We ran r²SCAN on AsCs3O (space group Cm) and found that its volume of the conventional unit cell is 1440 Å³, its number of atoms in the cell is 40 and its volume per atom is 36.01 Å³. We ran r2SCAN+rVV10 on C15H22O2 (space group P21) and found that its cell volume V (Z = 2) is 620.9 Å³.